Computed values

We ran r2SCAN on Ca5As6P2 (C2/m) and found that its formation enthalpy is -1.04 eV atom⁻¹.
We ran r2SCAN+rVV10 on LiBO2 (I-42m) and found that its formation enthalpy is -2.53 eV atom⁻¹. Experimentally, LiBO2 (P21/c) has a formation enthalpy of -1032.2 kJ/mol (298.15 K).
We ran r2SCAN on RbPb2O4 (P2/m) and found that its formation enthalpy is -1.12 eV atom⁻¹.
We ran HSE06 on elpasolite-type K2NaGaF6 (Fm-3m) and found that its formation enthalpy is -2.95 eV atom⁻¹.
We ran r2SCAN on Na3Nb4O8 (P-6m2) and found that its formation enthalpy is -2.52 eV atom⁻¹.
When BaMgTa2O6 (R3) is calculated with r2SCAN, the formation enthalpy is -2.83 eV atom⁻¹.
When LiBeAs (P4/nmm) is calculated with HSEsol, the formation enthalpy is -0.59 eV atom⁻¹.
When CaCP2 (R-3m) is calculated with PBEsol, the formation enthalpy is 0.03 eV atom⁻¹.
We ran WC on Si2As2O (Cmc21) (remark: doubtful: it includes the strain energy of another functional's geometry) and found that its formation enthalpy is -0.66 eV atom⁻¹.
We ran r2SCAN on CaZn(SeO3)2 (P21/c) and found that its formation enthalpy is -1.57 eV atom⁻¹.
We ran r2SCAN on SmMnC2 (Amm2) and found that its formation enthalpy is -0.33 eV atom⁻¹.
When Ba3Mg8Ge6 (I4/mmm) is calculated with r2SCAN, the formation enthalpy is -0.52 eV atom⁻¹.